compound & symmetry & functional & remark & result \\
\hline
FeON & I4/mmm & r²SCAN & - & conventional cell volume (Z = 4) 126.6 Å³; volume per atom 10.55 Å³ \\
WCrSb$_2$ & P-6m2 & rSCAN & not the ground state; doubtful: it relaxed to a cell whose proportions differ from the given one's by over 8% & conventional cell volume (Z = 1) 83.93 Å³; volume per atom 20.98 Å³ \\
L21 Pd$_2$TiIn & - & vdW-DF2 & - & unit cell volume (Z = 4) 291.5 Å³; volume per atom 18.22 Å³ \\
Ra2CdPoO6 & Fm-3m & r²SCAN & - & cell volume 644.0 Å³; number of formula units Z 4; volume per atom 16.10 Å³ \\
NiCo2SiGe & P3m1 & PBEsol & - & unit-cell volume (Z = 1) 59.76 Å³ \\
In$_4$GaN$_2$Sb$_3$ & R3m & MS0 & - & unit cell volume (hexagonal axes, 30 atoms) 752.9 Å³ \\
FePd3Au & C2/c & r²SCAN & - & unit cell volume 300.4 Å³; number of formula units Z 4 \\
BiInGa$_2$O$_6$ & R3 & SevenNet-l3i5 (machine-learned potential) & - & volume of the conventional unit cell (hexagonal axes) 370.4 Å³; number of formula units Z 3 \\
ordered InSe$_{0.875}$S$_{0.125}$ & Cm & MACE-MPA-0+D3(BJ) (machine-learned potential) & - & cell volume 953.6 Å³; number of atoms in the cell 32 \\
BaMgPdZn & Cm & MACE-MPA-0 (machine-learned potential) & - & unit cell volume (Z = 2) 218.8 Å³ \\
TiGaAl & I4$_1$/amd & LDA & - & cell volume 357.7 Å³; number of atoms in the cell 24 \\
CaNi$_2$Ge$_2$ & I4/mmm & PBE & - & unit cell volume 168.3 Å³; number of atoms in the cell 10; volume per atom 16.83 Å³ \\
SrZnSn & P-6m2 & r²SCAN & - & unit cell volume (Z = 1) 85.80 Å³ \\
ZrNiSi & P2$_1$/m & r²SCAN & - & volume of the conventional unit cell 266.9 Å³; number of formula units Z 6; volume per atom 14.83 Å³ \\
Ta$_3$GeC$_2$ & P6$_3$/mmc & r²SCAN & - & unit cell volume 156.8 Å³; number of formula units Z 2 \\
Co2CuAgAl4 & C222 & HSE06 & - & cell volume (Z = 2) 206.4 Å³ \\
Zr$_2$TiNiIr$_2$Al$_3$ & Amm2 & r²SCAN & - & volume of the conventional unit cell (18 atoms) 290.3 Å³; volume per atom 16.13 Å³ \\
SnSiO$_4$ & I-4 & r²SCAN & - & unit cell volume 213.5 Å³; number of formula units Z 2 \\
enargite-type Cu$_3$PSe$_4$ & - & PBEsol & - & unit cell volume (16 atoms) 319.1 Å³ \\
CoTi & Pm-3m & PBE & - & volume of the unit cell 26.52 Å³; number of formula units Z 1; volume per atom 13.26 Å³ \\
Pd$_3$Ge & Pnma & r²SCAN & - & conventional cell volume 242.5 Å³; number of formula units Z 4 \\
L11 NiCu & R-3m & PET-OMat-S (machine-learned potential) & - & unit cell volume (hexagonal axes) 66.99 Å³; number of formula units Z 3 \\
Pt$_4$Te$_3$S & I-42m & PET-OMAD-S (machine-learned potential) & - & cell volume 386.5 Å³; number of formula units Z 2 \\
Hf$_3$TiIr$_2$Al$_{16}$ & I4mm & PBEsol+D3(BJ)-ATM & - & volume of the conventional unit cell (44 atoms) 706.4 Å³; volume per atom 16.05 Å³ \\
TiGeO$_4$ & P2$_1$/c & r²SCAN & - & conventional cell volume 118.9 Å³; number of formula units Z 2 \\
HgMg$_2$S$_2$Se & P3m1 & MACE-MPA-0 (machine-learned potential) & - & volume of the conventional unit cell 154.6 Å³; number of formula units Z 1 \\
VPt$_2$SSe$_5$ & P3m1 & r2SCAN+rVV10 & - & volume of the conventional unit cell (Z = 1) 183.8 Å³ \\
TiRe2 & P-3m1 & r²SCAN & - & cell volume (3 atoms) 44.61 Å³; volume per atom 14.87 Å³ \\
NaZnTeH & R-3m & r2SCAN+D4 & - & conventional cell volume (hexagonal axes) 510.8 Å³; number of formula units Z 6 \\
YThAu$_2$AlSn & P-4m2 & r²SCAN & - & unit cell volume (Z = 1) 153.3 Å³; volume per atom 25.55 Å³ \\
Sr$_6$SnPbO$_2$ & Fm-3m & PBE & - & unit-cell volume 1117 Å³; number of formula units Z 4; volume per atom 27.92 Å³ \\
NbSiC2 & P3m1 & PBE & - & unit cell volume (Z = 2) 99.57 Å³; volume per atom 12.45 Å³ \\